Computed values

Calculations on α-Si3N4 [P31c] with time-dependent r2SCAN yield a main EELS peak energy (TDDFT) of 24.1 eV.